First-principles data

crystal  symmetry  theory  volume of the unit cell [Å³]  number of atoms in the cell  volume per atom [Å³]
LaNaO₆Sn₂  Imm2, no. 44  DFT-PBEsol  257.3  20  12.87